Formula  Symmetry  Method  Spin splitting ΔEVB [meV]  Linear spin-splitting coefficient for holes [eV Å]  Conduction-band spin splitting [meV]  Spin-splitting parameter α of the conduction band [eV Å]
Bi4V2O11  P21/c  r2SCAN + spin-orbit coupling  0.00  0.00  0.00  0.00
Cs2LiH3  Cmcm  r2SCAN + spin-orbit coupling  0.00  0.00  0.00  0.00